[r2SCAN+rVV10 with HSE06 band edges] BiSiTe3 (P-31m, no. 162), point defect O_Te, at the allowed chemical potentials that minimize its formation energy (remark: further charges may be stable): formation energy (E_F = E_g/2) = 2.33 eV
[r2SCAN with HSE06 band edges] antiperovskite BiCa3N (Pm-3m, no. 221), point defect Fe_Ca, at the allowed chemical potentials that minimize its formation energy (remark: further charges may be stable): formation energy (E_F = E_g/2) = 1.07 eV
[r2SCAN+rVV10 with HSE06 band edges] CdAg2SiSe4 (I-42m, no. 121), point defect V_Ag, at the allowed chemical potentials that minimize its formation energy: formation energy (E_F = E_g/2) = -0.09 eV
[r2SCAN with HSE06 band edges] Pt3Ta2Se8 (Pbam, no. 55), point defect Pt_i, at the allowed chemical potentials that minimize its formation energy: formation energy (E_F = E_g/2) = 2.04 eV
[r2SCAN with HSE06 band edges] La2SrS2F4 (I4/mmm, no. 139), point defect V_F, at the allowed chemical potentials that minimize its formation energy: formation energy (E_F = E_g/2) = -0.23 eV
[r2SCAN+rVV10 with HSE06 band edges] GeS (P21/m), F on S's site, in the growth that favours it most (remark: The perfect crystal gains by a distortion that a defect or a carrier set off in another calculation, so it is probably unstable at 0 K, and these numbers are for the undistorted form): formation energy (E_F = E_g/2) = 1.07 eV
[r2SCAN with HSE06 band edges] HfSrO3 (Pnma, no. 62), point defect V_O, 4c position, (x, y, z) = (0.48, 0.25, 0.57), growth chemical potentials minimizing the defect's E_form (remark: further charges may be stable): formation energy (E_F = E_g/2) = -1.07 eV
[r2SCAN+rVV10 with HSE06 band edges] SnSiSe3 (P21/c), Se on Sn's site, in the growth that favours it most (remark: further charges may be stable): formation energy (E_F = E_g/2) = 1.30 eV